Within DFT-r2SCAN, PdNi₂Cr (P4/mmm) is found to have a conventional cell volume (4 atoms) of 49.27 Å³.
Within MS-B86bl, TaInSe₄ (P2/c) is found to have a conventional cell volume (12 atoms) of 305.0 Å³.
Within DFT-r2SCAN, FrRbAg2Te2 (C2/m) is found to have a conventional cell volume of 441.9 Å³ and a number of formula units Z of 2.
BaMgHg2Al2 (P-3m1) was studied in AM05, where its conventional cell volume (Z = 1) equals 146.3 Å³ and its volume per atom equals 24.39 Å³.